Simulation summary

Q: What does r²SCAN+U and HSE06 give for Cr₂Y₂O₇ [I4₁/a, #88]?
A: The max. polar LO freq. is 748 1/cm.

Q: What does r2SCAN give for InZnON [Pca2₁, #29]?
A: The max. polar LO freq. is 615 1/cm.